DFT results

compound & symmetry & experimental value & theory & result \\
\hline
LiBaAlSb2 & P3m1 & - & DFT-r2SCAN & density 4.56 g/cm3; E$_{coh}$ 3.24 eV/atom \\
KZnNiF7 & Imma & - & DFT-r2SCAN & density 3.57 g/cm3; E$_{hull}$ (compound itself excluded from the hull) 28 meV per atom; E$_{coh}$ 3.62 eV/atom \\
ordered Ta$_{0.5}$Nb$_{0.5}$S$_{2}$ & P-6m2 & - & r²SCAN+rVV10 & density 5.70 g/cm3; E$_{hull}$ (compound itself excluded from the hull) -3 meV per atom; density of states at the Fermi level 0.15 per eV per atom \\
F$_{3}$MgNa & R3c & F3MgNa (neighborite, perovskite type, Pcmn, Pnma): density 3.058 g/cm³ (X-ray density) & DFT-r2SCAN & density 3.05 g/cm3; E$_{hull}$ (compound itself excluded from the hull) 11 meV per atom; E$_{coh}$ 4.59 eV/atom \\
KMoO$_{6}$V & P-1 & - & r²SCAN+rVV10 & density 3.62 g/cm3; E$_{hull}$ (compound itself excluded from the hull) 5 meV per atom; E$_{coh}$ 5.59 eV/atom \\
B$_{4}$Ta$_{5}$W & P4/m & - & DFT-PBE & density 15.03 g/cm3; E$_{hull}$ (compound itself excluded from the hull) -2 meV per atom; E$_{coh}$ 8.09 eV/atom; density of states at the Fermi level 0.26 per eV per atom \\
BeCTi & I4$_{1}$md & - & DFT-r2SCAN & density 4.44 g/cm3; E$_{hull}$ (compound itself excluded from the hull) 17 meV per atom; E$_{coh}$ 6.03 eV/atom; density of states at the Fermi level 0.02 per eV per atom \\
Ca2SbH2 & I4/mmm & - & DFT-r2SCAN & density 3.59 g/cm3; E$_{hull}$ (compound itself excluded from the hull) -24 meV per atom; E$_{coh}$ 3.14 eV/atom; density of states at the Fermi level 0.13 per eV per atom \\